Simulation summary

Within DFT (PBEsol), Ag₂CdZrS₄ (I-42m) is found to have a unit cell volume of 378.1 Å³ and a number of formula units Z of 2.
Within DFT (r2SCAN), wurtz-stannite Ag₂CdGeS₄ is found to have a unit cell volume of 368.0 Å³ and a number of atoms in the cell of 16.
Within optB86b-vdW, chalcopyrite CuFeS₂ is found to have a unit cell volume of 281.0 Å³, a number of formula units Z of 4 and a volume per atom of 17.56 Å³.
IrCo4 (R-3m) was studied in DFT (PBEsol), where its unit cell volume (hexagonal axes, Z = 3) equals 171.6 Å³.
Within r2SCAN+U, CsCuO (Cmcm) is found to have a unit cell volume (Z = 4) of 311.5 Å³ and a volume per atom of 25.96 Å³.
Within DFT (r2SCAN), Y₂Be₂ZrO₇ (P-42₁m) is found to have a unit cell volume (24 atoms) of 282.7 Å³.
Within DFT (r2SCAN), Ti₂CrNi (Fm-3m) is found to have a unit cell volume (16 atoms) of 213.9 Å³ and a volume per atom of 13.37 Å³.
Within Stillinger-Weber (force field), zinc-blende CdS is found to have a unit cell volume of 198.7 Å³ and a number of atoms in the cell of 8.